DFT results

Task: estimate the r²SCAN+rVV10 result for Ca2Ge in P6_3/mmc.
Answer: negative of the ratio of the real to the imaginary part of the permittivity at 300 nm 0.09

Q: What does r²SCAN+rVV10 give for SrAl2Si2 in P-3m1?
A: The negative of the ratio of the real to the imaginary part of the permittivity at 300 nm is 0.07.